Simulation summary

According to r2SCAN meta-GGA, AgS$_4$ScTi (#74) has an isochoric heat capacity C$_V$ at T = 50 K of 40.6 J/(mol K), an isochoric heat capacity C$_V$ at T = 100 K of 91.7 J/(mol K), an isochoric heat capacity C$_V$ at T = 200 K of 142.1 J/(mol K), an isochoric heat capacity C$_V$ at T = 298 K of 158.2 J/(mol K), an isochoric heat capacity C$_V$ at T = 600 K of 170.1 J/(mol K) and an isochoric heat capacity C$_V$ at T = 1000 K of 172.9 J/(mol K).
At the r2SCAN meta-GGA level, barium orthogermanate (Ba2GeO4) (#11) shows an isochoric heat capacity C$_V$ at T = 50 K of 44.8 J/(mol K), an isochoric heat capacity C$_V$ at T = 100 K of 83.3 J/(mol K), an isochoric heat capacity C$_V$ at T = 200 K of 123.2 J/(mol K), an isochoric heat capacity C$_V$ at T = 298 K of 142.8 J/(mol K), an isochoric heat capacity C$_V$ at T = 600 K of 164.5 J/(mol K) and an isochoric heat capacity C$_V$ at T = 1000 K of 170.8 J/(mol K).
At the r2SCAN meta-GGA level, Cu$_2$K$_3$O$_4$ (#63) shows an isochoric heat capacity C$_V$ at T = 50 K of 45.0 J/(mol K), an isochoric heat capacity C$_V$ at T = 100 K of 103.5 J/(mol K), an isochoric heat capacity C$_V$ at T = 200 K of 162.0 J/(mol K), an isochoric heat capacity C$_V$ at T = 298 K of 188.1 J/(mol K), an isochoric heat capacity C$_V$ at T = 600 K of 214.2 J/(mol K) and an isochoric heat capacity C$_V$ at T = 1000 K of 220.5 J/(mol K).
At the r2SCAN meta-GGA level, S$_2$Sc$_3$ (#166) shows an isochoric heat capacity C$_V$ at T = 50 K of 19.5 J/(mol K), an isochoric heat capacity C$_V$ at T = 100 K of 60.0 J/(mol K), an isochoric heat capacity C$_V$ at T = 200 K of 99.5 J/(mol K), an isochoric heat capacity C$_V$ at T = 298 K of 112.0 J/(mol K), an isochoric heat capacity C$_V$ at T = 600 K of 121.5 J/(mol K) and an isochoric heat capacity C$_V$ at T = 1000 K of 123.5 J/(mol K).
At the r2SCAN meta-GGA level, Cu$_7$Ge (#225) shows an isochoric heat capacity C$_V$ at T = 50 K of 54.4 J/(mol K), an isochoric heat capacity C$_V$ at T = 100 K of 131.2 J/(mol K), an isochoric heat capacity C$_V$ at T = 200 K of 177.6 J/(mol K), an isochoric heat capacity C$_V$ at T = 298 K of 189.6 J/(mol K), an isochoric heat capacity C$_V$ at T = 600 K of 196.8 J/(mol K) and an isochoric heat capacity C$_V$ at T = 1000 K of 198.4 J/(mol K).
At the r2SCAN meta-GGA level, tetragonal scheelite BVO (BiVO4) shows an isochoric heat capacity C$_V$ at T = 50 K of 27.6 J/(mol K), an isochoric heat capacity C$_V$ at T = 100 K of 58.2 J/(mol K), an isochoric heat capacity C$_V$ at T = 200 K of 95.4 J/(mol K), an isochoric heat capacity C$_V$ at T = 298 K of 115.2 J/(mol K), an isochoric heat capacity C$_V$ at T = 600 K of 138.0 J/(mol K) and an isochoric heat capacity C$_V$ at T = 1000 K of 145.2 J/(mol K).
According to r2SCAN+rVV10, AlGeS (R-3m) has an isochoric heat capacity C$_V$ at T = 50 K of 14.1 J/(mol K), an isochoric heat capacity C$_V$ at T = 100 K of 33.3 J/(mol K), an isochoric heat capacity C$_V$ at T = 200 K of 56.7 J/(mol K), an isochoric heat capacity C$_V$ at T = 298 K of 65.4 J/(mol K), an isochoric heat capacity C$_V$ at T = 600 K of 72.3 J/(mol K) and an isochoric heat capacity C$_V$ at T = 1000 K of 73.8 J/(mol K).
At the r2SCAN meta-GGA level, S$_5$Sm$_2$Sn (#55) shows an isochoric heat capacity C$_V$ at T = 50 K of 48.8 J/(mol K), an isochoric heat capacity C$_V$ at T = 100 K of 112.0 J/(mol K), an isochoric heat capacity C$_V$ at T = 200 K of 167.2 J/(mol K), an isochoric heat capacity C$_V$ at T = 298 K of 184.0 J/(mol K), an isochoric heat capacity C$_V$ at T = 600 K of 195.2 J/(mol K) and an isochoric heat capacity C$_V$ at T = 1000 K of 198.4 J/(mol K).
According to r2SCAN+U, betaI-lithium cobalt silicate (Li2CoSiO4) has an isochoric heat capacity C$_V$ at T = 50 K of 12.8 J/(mol K), an isochoric heat capacity C$_V$ at T = 100 K of 42.4 J/(mol K), an isochoric heat capacity C$_V$ at T = 200 K of 100.0 J/(mol K), an isochoric heat capacity C$_V$ at T = 298 K of 136.0 J/(mol K), an isochoric heat capacity C$_V$ at T = 600 K of 177.6 J/(mol K) and an isochoric heat capacity C$_V$ at T = 1000 K of 191.2 J/(mol K).
At the r2SCAN meta-GGA level, LiSr3SbO6 (R-3c) shows an isochoric heat capacity C$_V$ at T = 50 K of 43 J/(mol K), an isochoric heat capacity C$_V$ at T = 100 K of 112 J/(mol K), an isochoric heat capacity C$_V$ at T = 200 K of 189 J/(mol K), an isochoric heat capacity C$_V$ at T = 298 K of 226 J/(mol K), an isochoric heat capacity C$_V$ at T = 600 K of 260 J/(mol K) and an isochoric heat capacity C$_V$ at T = 1000 K of 268 J/(mol K).
At the r2SCAN meta-GGA level, CaNbO$_4$ (#2) shows an isochoric heat capacity C$_V$ at T = 50 K of 15.6 J/(mol K), an isochoric heat capacity C$_V$ at T = 100 K of 46.2 J/(mol K), an isochoric heat capacity C$_V$ at T = 200 K of 90.0 J/(mol K), an isochoric heat capacity C$_V$ at T = 298 K of 112.8 J/(mol K), an isochoric heat capacity C$_V$ at T = 600 K of 137.4 J/(mol K) and an isochoric heat capacity C$_V$ at T = 1000 K of 145.2 J/(mol K).
According to r2SCAN+rVV10, In$_2$Se$_4$Yb (#66) has an isochoric heat capacity C$_V$ at T = 50 K of 83.3 J/(mol K), an isochoric heat capacity C$_V$ at T = 100 K of 134.4 J/(mol K), an isochoric heat capacity C$_V$ at T = 200 K of 161.7 J/(mol K), an isochoric heat capacity C$_V$ at T = 298 K of 168.7 J/(mol K), an isochoric heat capacity C$_V$ at T = 600 K of 172.9 J/(mol K) and an isochoric heat capacity C$_V$ at T = 1000 K of 174.3 J/(mol K).